DFT results

Q: What does DFT-r2SCAN give for NaCuHgSiS4 (space group I-4)?
A: The unit cell volume is 343.9 Å³ and the number of formula units Z is 2.

Task: estimate the DFT-PBEsol result for beta-LiPb (space group Pm-3m).
Answer: unit cell volume (2 atoms) 43.18 Å³

Q: What does DFT-PBEsol give for Ag3Au3O4 (space group R-3m)?
A: The unit cell volume (hexagonal axes) is 480.7 Å³ and the number of atoms in the cell is 30.

Q: What does DFT-r2SCAN give for A15 Zr₃Au?
A: The unit cell volume is 167.1 Å³ and the number of formula units Z is 2.